tetragonal BiIn3Te2 (bismuth indium telluride) [I4/mmm] was studied in r2SCAN+rVV10, where its enthalpy of formation equals -0.28 eV/atom.
Within r2SCAN shifted to the HSE06 gap, bandylite (Cu[B(OH)4]Cl) is found to have a no(589 nm) of 1.69 and a refractive index at 589 nm for light polarized along c of 1.60. As measured, it has a refractive index of 1.691 (bandylite, at 589 nm, in the basal plane) and a refractive index of 1.641 (bandylite, at 589 nm, along c).
Within PBEsol, tetragonal Ag-Sn compound AgSn4 [I4/mmm] is found to have a theoretical Eg of 0.00 eV.
Within r2SCAN, the (001) surface of NaH3Se2O6 [P21/c] (ending in O over HSe) is found to have a position of filled surface states above the valence band edge of 0.34 eV and an isotropic surface stress f (tensile positive) of 0.5 N/m.
Within r2SCAN, monoclinic AgBe35O36 (silver beryllium oxide) [Cm] is found to have a ρ_calc of 3.27 g/cm³, a formation energy with respect to competing phases of 59 meV atom⁻¹ and a cohesive energy (E_coh) of 6.15 eV/atom.
tetragonal LaIr2As2 (lanthanum iridium arsenide) [P4/nmm] was studied in r2SCAN (remark: metallic, and in good metals electrons carry most of the heat), where its κe (Wiedemann–Franz, 300 K) equals 14 W/(m K), its bulk/shear modulus ratio equals 2.47, its speed of longitudinal sound waves equals 4.59 km s⁻¹, its transverse sound velocity equals 2.35 km s⁻¹, its Debye velocity equals 2.64 km s⁻¹, its characteristic Debye temperature Θ equals 296 K and its κL,min equals 0.73 W/(m K).
Within r2SCAN, SrYIn [P4/nmm] is found to have a Re(ε) at 633 nm of 2.0 and an Im(ε) at 633 nm of 11.
trigonal SrCaMg2Si2 (strontium calcium magnesium silicide) [P-3m1] was studied in r2SCAN, where its lightness (L*) equals 78, its colour parameter a* equals -1, its b* coordinate in CIELAB colour space equals 4 and its C* equals 4.
Within r2SCAN, rhombohedral PdHfF6 (palladium hafnium fluoride) [R-3] is found to have an E above hull of 36 meV atom⁻¹, a cohesive energy (E_coh) of 5.01 eV/atom, a ρ_calc of 5.45 g/cm³ and a formation energy with SOC of -3.040 eV/atom.
GaTa3N4 [Pm-3m] was studied in r2SCAN, where its theoretical Eg equals 0.00 eV.
Within r2SCAN+rVV10, amorphous P11Se62S27 (remark: a learned potential made the glass; its conductivities tend to be high) is found to have a Cahill-Pohl lower limit to the thermal conductivity at 300 K of 0.25 W/(m K), a high-temperature amorphous limit of thermal conductivity (Cahill–Pohl) of 0.25 W/(m K), a longitudinal wave velocity of 2.13 km s⁻¹ and a transverse sound velocity vt of 1.12 km s⁻¹.
monoclinic SrFeF5 (strontium iron fluoride) [P2_1/c] was studied in r2SCAN+U shifted to the HSE06 gap, where its threshold energy for direct absorption of 1 per micrometer equals 5.88 eV, its theoretical onset energy in excess of the band gap Eg equals 0.78 eV, its threshold energy for direct absorption of 10 per micrometer equals 6.08 eV, its direct optical absorption coefficient α at λ = 589 nm equals 0.00 per μm and its theoretical maximum power conversion efficiency of a 0.5 μm thick solar cell from direct absorption equals 0.0 %.
Within r2SCAN+rVV10 with HSE06 band edges, a silver vacancy (VAg) in monoclinic Ag2CdSiTe2Se2 [C2] (in the growth that favours it most) is found to have an E_form (EF at midgap) of -0.03 eV.
cubic Y-Pt-In compound YPt4In [F-43m] was studied in r2SCAN (remark: metallic, and in good metals electrons carry most of the heat), where its bulk/shear modulus ratio equals 3.05, its speed of longitudinal sound waves equals 4.14 km s⁻¹, its transverse sound velocity equals 1.98 km s⁻¹, its Debye velocity equals 2.22 km s⁻¹, its characteristic Debye temperature Θ equals 252 K and its κL,min equals 0.65 W/(m K).
Within r2SCAN+rVV10, monoclinic C6H16Cl2CuN8O2S2 [P2_1/c] is found to have a magnitude of e²qQ/h at the O site of 7.90 MHz, a highest zero-field quadrupole resonance frequency of the O nuclei of 2.15 MHz, a Vzz at the S nucleus of 20.6 ×10²¹ V/m², an electric field gradient asymmetry η at the sulfur nucleus of 0.27, a magnitude of e²qQ/h at the S site of 34.6 MHz and a highest zero-field quadrupole resonance frequency of the S nuclei of 17.5 MHz.
Within r2SCAN + SOC, holes in trigonal SrBi2O6 (strontium bismuth oxide) [P-31m] (remark: The holes are so heavy that they may hop rather than move in bands, which the calculation assumes) is found to have a thermopower at 600 K for a doping level of 1e+18 cm⁻³ of 844 uV/K, a thermopower at 600 K for a doping level of 1e+19 cm⁻³ of 646 uV/K, a thermopower at 600 K for a doping level of 1e+20 cm⁻³ of 448 uV/K and a thermopower at 600 K for a doping level of 1e+21 cm⁻³ of 252 uV/K.
O on N's site in Sr2PO3N [Pnma] was studied in r2SCAN with HSE06 band edges (remark: further charges may be stable), where its (+1/-1) charge transition level above the VBM equals 3.77 eV and its (+1/-1) charge transition level below the CBM equals 1.48 eV.
monoclinic K3BiPu2Te6 (potassium bismuth plutonium telluride) [C2/m] was studied in r2SCAN+rVV10, where its electron DOS effective mass equals 9.8 m_e, its CB effective density of states at 300 K equals 7.7e+20 cm^-3, its energy of the next same-spin conduction band above the lowest conduction band equals 0.02 eV, its effective mass (holes) equals 4.1 m_e, its DOS effective mass m*_DOS (holes) equals 4.4 m_e and its hole effective density of states (Nv) at 300 K equals 2.3e+20 cm^-3.
Within r2SCAN, tetragonal Cr-Rh-Pt compound CrRhPt2 [I4/mmm] is found to have an avg. Bader vol. (Cr) of 9.5 Å^3, an avg. Bader vol. (Rh) of 14.5 Å^3 and an avg. Bader vol. (Pt) of 16.8 Å^3.
orthorhombic Pd4Pt2B (palladium platinum boride) [Fddd] was studied in r2SCAN, where its maximum ρλ over the transport axes equals 10.0 ×10⁻¹⁶ Ω m².
monoclinic FeSeS [P2_1/c] was studied in r2SCAN, where its energy spacing of the two uppermost valence bands equals 0.10 eV.
Within r2SCAN+rVV10, monoclinic C16H14N4O6 [C2/c] is found to have a hole effective mass along the b axis of 7.0 m_e and an effective mass of holes in the c direction of 29 m_e.
Ce2CrRhP2O2 [P-4m2] was studied in r2SCAN, where its volume magnetization μ0M equals 0.17 T and its P(EF) equals -46 %.
Within r2SCAN+rVV10, triclinic C15H18N2O4 [P-1] is found to have an energy spacing of the two uppermost valence bands of 0.02 eV.